{"formula": "titanium cobalt nitride (Ti6CoN)", "sg": "P-1, no. 2", "xc": "r2SCAN", "ΔE_hull [meV/atom]": 87, "cohesive energy [eV/atom]": 5.26, "D(EF) [per eV per atom]": 0.67, "unenhanced Sommerfeld coefficient γ [mJ/(mol K²)]": 12.56, "mass density [g/cm³]": 5.14}
{"formula": "Ba3SrZn2W2O12", "sg": "R3m", "xc": "r2SCAN", "CV at 50 K [J/(mol K)]": 98, "CV at 100 K [J/(mol K)]": 214, "CV at 200 K [J/(mol K)]": 344, "CV at 298 K [J/(mol K)]": 406, "CV at 600 K [J/(mol K)]": 470, "CV at 1000 K [J/(mol K)]": 488}
{"formula": "nickel antimonide (NiSb2)", "sg": "Pnnm, no. 58", "xc": "PBEsol+DMFT", "γ [mJ/(mol K²)]": 3.543}
{"formula": "Ti-W-Zn compound TiWZn4", "sg": "P4/mmm, no. 123", "xc": "PBEsol+DMFT", "γ [mJ/(mol K²)]": 8.694}
{"formula": "hafnium niobium vanadium nitride (Hf2NbVN4)", "sg": "Cm, no. 8", "xc": "PBEsol+DMFT", "γ [mJ/(mol K²)]": 7.616}
{"formula": "Sc2Pt3In", "sg": "P-3m1", "xc": "r2SCAN", "ΔE_hull [meV/atom]": 8, "cohesive energy [eV/atom]": 5.70, "D(EF) [per eV per atom]": 0.46, "unenhanced Sommerfeld coefficient γ [mJ/(mol K²)]": 6.48, "mass density [g/cm³]": 12.41, "formation energy with SOC [eV/atom]": -1.083}
{"formula": "TiFe3Rh4", "sg": "P4/mmm", "xc": "r2SCAN", "ΔE_hull [meV/atom]": 48, "cohesive energy [eV/atom]": 5.44, "D(EF) [per eV per atom]": 0.96, "unenhanced Sommerfeld coefficient γ [mJ/(mol K²)]": 18.16, "mass density [g/cm³]": 9.52}
{"formula": "Zn3P2S8", "sg": "P-4n2", "xc": "r2SCAN", "CV at 50 K [J/(mol K)]": 73, "CV at 100 K [J/(mol K)]": 152, "CV at 200 K [J/(mol K)]": 240, "CV at 298 K [J/(mol K)]": 278, "CV at 600 K [J/(mol K)]": 311, "CV at 1000 K [J/(mol K)]": 320}
{"formula": "Zr3O", "sg": "R32", "xc": "r2SCAN", "CV at 50 K [J/(mol K)]": 18.4, "CV at 100 K [J/(mol K)]": 50.0, "CV at 200 K [J/(mol K)]": 78.4, "CV at 298 K [J/(mol K)]": 88.4, "CV at 600 K [J/(mol K)]": 96.8, "CV at 1000 K [J/(mol K)]": 98.8}
{"formula": "Y-Mg-Ni compound Y2MgNi9", "sg": "R3m, no. 160", "xc": "r2SCAN", "ΔE_hull [meV/atom]": 4, "cohesive energy [eV/atom]": 4.63, "D(EF) [per eV per atom]": 0.71, "unenhanced Sommerfeld coefficient γ [mJ/(mol K²)]": 19.9, "mass density [g/cm³]": 7.44}
{"formula": "Mn-Ir-Al compound MnIr6Al5", "sg": "Cmmm, no. 65", "xc": "r2SCAN", "ΔE_hull [meV/atom]": 0.0, "cohesive energy [eV/atom]": 6.29, "D(EF) [per eV per atom]": 0.14, "unenhanced Sommerfeld coefficient γ [mJ/(mol K²)]": 3.8, "mass density [g/cm³]": 13.75, "formation energy with SOC [eV/atom]": -0.934}
{"formula": "Zr-V-Fe compound Zr4VFe5", "sg": "P4/mmm, no. 123", "xc": "r2SCAN", "ΔE_hull [meV/atom]": 140, "cohesive energy [eV/atom]": 5.09, "D(EF) [per eV per atom]": 0.57, "unenhanced Sommerfeld coefficient γ [mJ/(mol K²)]": 13.4, "mass density [g/cm³]": 7.29}
{"formula": "Ba-Co-Al compound BaCoAl6", "sg": "P4/mmm, no. 123", "xc": "r2SCAN", "ΔE_hull [meV/atom]": 175, "cohesive energy [eV/atom]": 3.75, "D(EF) [per eV per atom]": 0.44, "unenhanced Sommerfeld coefficient γ [mJ/(mol K²)]": 8.32, "mass density [g/cm³]": 3.77}
{"formula": "Sc2Co3Al", "case": "(10-10) film, about 9 Å thick (on the ordered crystal's own axes)", "xc": "PBEsol+DMFT", "γ [mJ/(mol K²)]": 23.478}
{"formula": "tin zirconium vanadium telluride (SnZrVTe6)", "sg": "Cm, no. 8", "xc": "PBEsol+DMFT", "γ [mJ/(mol K²)]": 28.386}
{"formula": "ordered W0.75Mo0.25N", "sg": "P3m1, no. 156", "xc": "PBEsol+DMFT", "γ [mJ/(mol K²)]": 3.076}
{"formula": "bismuth copper cobalt oxide (BiCu3Co4O12)", "sg": "Im-3, no. 204", "xc": "r2SCAN+U, harmonic, at constant volume", "r2SCAN+U harmonic constant-volume heat capacity at 298 K [J/(mol K)]": 358}
{"formula": "ordered Mg0.25Cd0.75S", "sg": "P-43m, no. 215", "xc": "r2SCAN", "lowest optical phonon frequency at Γ (imaginary shown as negative) [1/cm]": 54.28, "average linear thermal expansion coefficient at 300 K [10⁻⁶/K]": 4.332, "thermodynamic Grüneisen parameter γth at 300 K": 0.515, "constant-pressure heat capacity (Cp) at 300 K [J/(mol K)]": 45.74, "entropy at 298.15 K [J/(mol K)]": 66.78}
{"formula": "Ba-Mg-Zn-Sn compound Ba2MgZn4Sn3", "sg": "P-4m2, no. 115", "xc": "r2SCAN", "ΔE_hull [meV/atom]": 53, "cohesive energy [eV/atom]": 2.58, "D(EF) [per eV per atom]": 0.33, "unenhanced Sommerfeld coefficient γ [mJ/(mol K²)]": 7.8, "mass density [g/cm³]": 6.03, "formation energy with SOC [eV/atom]": -0.434}
{"formula": "Ni-Ir-Ga compound Ni8Ir2Ga", "sg": "C2/m, no. 12", "xc": "r2SCAN", "ΔE_hull [meV/atom]": 26, "cohesive energy [eV/atom]": 5.02, "D(EF) [per eV per atom]": 1.02, "unenhanced Sommerfeld coefficient γ [mJ/(mol K²)]": 26.5, "mass density [g/cm³]": 12.12, "formation energy with SOC [eV/atom]": -0.088}
{"formula": "Co-Ni compound Co3Ni", "sg": "P63/mmc, no. 194", "xc": "r2SCAN", "vibrational entropy at 50 K [J/(mol K)]": 3.6, "vibrational entropy at 100 K [J/(mol K)]": 23.2, "vibrational entropy at 200 K [J/(mol K)]": 69.6, "vibrational entropy at 298 K [J/(mol K)]": 104.0, "vibrational entropy at 600 K [J/(mol K)]": 170.4, "vibrational entropy at 1000 K [J/(mol K)]": 220.4}
{"formula": "Y7Ni2S2", "sg": "Imm2", "xc": "r2SCAN", "ΔE_hull [meV/atom]": 65, "cohesive energy [eV/atom]": 4.92, "D(EF) [per eV per atom]": 0.63, "unenhanced Sommerfeld coefficient γ [mJ/(mol K²)]": 16.4, "mass density [g/cm³]": 5.10}
{"formula": "Hf5Rh3", "sg": "P4/mmm", "xc": "r2SCAN", "ΔE_hull [meV/atom]": 5, "cohesive energy [eV/atom]": 6.73, "D(EF) [per eV per atom]": 0.66, "unenhanced Sommerfeld coefficient γ [mJ/(mol K²)]": 12.40, "mass density [g/cm³]": 13.63, "formation energy with SOC [eV/atom]": -0.718}
{"formula": "orthorhombic VBaS3", "case": "(110) face, 23.0 Å slab", "xc": "PBEsol+DMFT", "γ [mJ/(mol K²)]": 26.735}